Computed values

compound & space group & case & functional & remark & result \\
\hline
RhHfLiGe & F-43m & - & PET-MAD-S 1.6 (machine-learned potential) & - & ΔE_f -0.66 eV/atom \\
MgNbPt2 & P4/mmm & - & DFT-PBEsol & - & electron-phonon resistivity at 300 K 9.2 micro-ohm cm \\
FeCu2Al7 & P4/mnc & (100) surface, ending in Cu over 2 Al & DFT-r2SCAN & - & shift of the outer Cu atoms toward the vacuum, relative to the slab midplane -0.22 angstrom \\
Ta2S3 & P6322 & - & DFT-r2SCAN & - & 1D u_rms(Ta) at 298 K 0.056 angstrom; 1D u_rms(S) at 298 K 0.065 angstrom \\
RhZnF5 & C2/c & electron trapped by its own lattice distortion & DFT-r2SCAN & - & energy gain of the trapped state over the delocalized state 0.61 eV; trap level below the conduction band edge 1.53 eV; lattice distortion energy 0.92 eV; hopping barrier 0.17 eV \\
Cr4LaC4 & I4/m & - & DFT-r2SCAN & - & nearest-neighbour Cr–C distance 1.94 angstrom; nearest-neighbour La–C distance 2.74 angstrom \\
CaNiGa5 & P4/mmm & - & DFT-r2SCAN & - & nearest-neighbour Ni–Ga distance 2.48 angstrom; Ga–Ga nearest-neighbor distance 2.60 angstrom; nearest-neighbour Ca–Ga distance 2.96 angstrom \\
a-Ge44Te32Se24 (at.%) & - & - & r2SCAN+rVV10 & a learned potential made the glass & isochoric specific heat capacity from harmonic phonons at 100 K 0.204 J/g·K; isochoric specific heat capacity from harmonic phonons at 150 K 0.236 J/g·K; isochoric specific heat capacity from harmonic phonons at 200 K 0.250 J/g·K; isochoric specific heat capacity from harmonic phonons at 250 K 0.257 J/g·K; isochoric specific heat capacity from harmonic phonons at 300 K 0.262 J/g·K; isochoric specific heat capacity from harmonic phonons at 400 K 0.266 J/g·K \\
Al7InAs7Sb & Cm & - & DFT-r2SCAN & doubtful & harmonic mean of the directional hole effective masses 0.283 m_0 \\
AlFeNbLi & F-43m & - & DFT-r2SCAN & - & volumetric mass density 5.59 g/cm³; decomposition energy ΔE_d (compound minus competing phases) 92 meV/atom; E_coh 4.20 eV/atom; density of states at the Fermi energy 0.22 per eV per atom \\
ScNa3I4Br2 & C2 & - & r2SCAN+rVV10 & - & nearest-neighbour Sc–Br distance 2.67 angstrom; nearest-neighbour Sc–I distance 2.89 angstrom; nearest-neighbour Na–Br distance 2.92 angstrom \\
Ga4CuBa2Ge3 & P-4m2 & - & DFT-r2SCAN & - & unsigned quadrupole coupling constant (QCC) of Cu 15.9 MHz; max. NQR freq. (Cu) 7.96 MHz \\